First-principles data

C12H11IN2O in P-1; r2SCAN+rVV10; mean atomic volume: 10.4 Å³ per atom
AlCCo2Fe in P4/mmm; r²SCAN; maximum spin moment within an atomic sphere: 1.76 Bohr magnetons
Au4Mg6Sr in P-6m2, neutral gold vacancy (VAu) (9-fold site), 33-atom cell, from the pure elements; rev-vdW-DF2 (remark: doubtful: it includes the strain energy of another functional's geometry); ΔEf: 2.19 eV
AlGe2O12Sn2Ta in Cmm2; r²SCAN; formation energy: -2.25 eV/atom
GdNaSe2 in R-3m, -1.6% biaxial strain in the (0001) plane; r²SCAN; lowest ω_opt(Γ) (< 0 if imaginary): 110.7 cm^-1
Pb2MnO4 in P-421c; PBE+D3 (remark: in its own antiferromagnetic order); net magnetization: 0.00 μ_B/atom
C15H26O3S in P1; r2SCAN+rVV10; average partial charge on carbon by Bader partitioning: 0.07 e; average partial charge on hydrogen by Bader partitioning: 0.06 e; average partial charge on oxygen by Bader partitioning: -1.23 e; average partial charge on sulfur by Bader partitioning: 1.16 e
Ca6O8Sn in Fm-3m, electron carriers; HSE06 + spin-orbit coupling; thermopower at 900 K for a doping level of 1e+18 cm⁻³: -522 μV K⁻¹; thermopower at 900 K for a doping level of 1e+19 cm⁻³: -326 μV K⁻¹; thermopower at 900 K for a doping level of 1e+20 cm⁻³: -146 μV K⁻¹
BiSb3Te6 in R-3m, Pb on Bi's site; HSE06; E(0/1−) - E_VBM: 0.00 eV; E_CBM - E(0/1−): 0.52 eV
cubic Sr2Si in Fm-3m, +1.6% biaxial strain in the (001) plane, other dimensions held; r²SCAN; average nearest-neighbor distance: 3.339 Å; distance from strontium to the closest atom in its first coordination shell: 3.339 Å; largest Sr–ligand distance in the first coordination shell: 3.339 Å
P-4m2 Si3Ge(112) [diamond structure (110)] on I-42d CuGaSe2(110); r2SCAN+rVV10 with dielectric-dependent hybrid r2SCAN band edges (remark: not checked against measurements); valence band step from the substrate to the film: 0.43 eV; conduction band step from the substrate to the film: -0.09 eV
O7Ta2Th in C2/m; r²SCAN; square root of the per-axis mean-square displacement (MSD) of Th at 0 K: 0.028 Å; square root of the per-axis mean-square displacement (MSD) of Ta at 0 K: 0.026 Å; square root of the per-axis mean-square displacement (MSD) of O at 0 K: 0.057 Å
TaNbIr2 in P4/mmm; r²SCAN; average partial charge on tantalum by Bader partitioning: 1.30 e; average partial charge on niobium by Bader partitioning: 1.23 e; average partial charge on iridium by Bader partitioning: -1.27 e
AgNi2Zr2 in P4/mbm; r²SCAN; smallest nickel–nickel separation d_min: 2.51 Å; first-neighbor distance r(Zr–Ni): 2.62 Å; first-neighbor distance r(Ni–Ag): 2.80 Å
Cu2S2TeZr in C2/m; HSE06 + spin-orbit coupling; thermoelectric power of the undoped crystal along its lowest-resistivity direction at room temperature: 547 μV K⁻¹; thermoelectric power of the undoped crystal along its lowest-resistivity direction at 600 K: 304 μV K⁻¹; thermoelectric power of the undoped crystal along its lowest-resistivity direction at 900 K: 220 μV K⁻¹; undoped Seebeck coefficient along the second-best conducting direction at room temperature: 799 μV K⁻¹; undoped Seebeck coefficient along the second-best conducting direction at 600 K: 473 μV K⁻¹; undoped Seebeck coefficient along the second-best conducting direction at 900 K: 366 μV K⁻¹
Al4Hf3Ti2 in C2/m; r²SCAN; DOS at the Fermi level (SOC included): 0.61 per eV per atom; cohesion energy calculated with SO coupling: 4.98 eV/atom
Ag9GaIn2 in P4/mmm; r²SCAN; product of resistivity and electron mean free path along the least favourable axis: 10.3 ×10⁻¹⁶ Ω m²
BNSn2Ti4 in P-3m1; r²SCAN; ε′(633 nm): 6.2; imaginary permittivity ε″ at 633 nm: 23
Cr2Rh8Zn in C2/m; r²SCAN; DOS at the Fermi level: 0.94 per eV per atom
AsSeZr in Immm; r²SCAN; mean atomic volume: 20.6 Å³ per atom
AgAuIn4 in P4/mmm; PBEsol; lowest ω_opt(Γ) (< 0 if imaginary): 53.95 cm^-1
Co2Ga9Sr in P6/mmm; r²SCAN; CIELAB lightness L*: 83; CIELAB a*: -1; color parameter b*: 3; C*ab: 4
perovskite NdO3Rh, at 300 K; r²SCAN; size of cubic forces relative to harmonic forces in per cent for classical thermal motion: 16; four-phonon share of heat-carrying phonon scattering in per cent: 7; percentage contribution of tunneling to thermal conductivity: 5
Ca4MgN6Si2 in Fddd, antisite silicon on the magnesium sublattice (SiMg); r2SCAN with HSE06 band edges (remark: further charges may be stable); zero-phonon line energy E_ZPL for capture of a hole by the defect with charge 0: 2.33 eV; lattice relaxation energy for hole capture by the 0 charge state: 1.48 eV; mean phonon energy ħω for hole capture at q = 0: 44 meV; lower bound to the Huang-Rhys S factor for hole capture at a centre in charge state 0: 33.5; classical barrier for nonradiative hole capture in charge state 0: 0.12 eV; free-to-bound emission peak (radiative hole capture, initial q = 0): 0.85 eV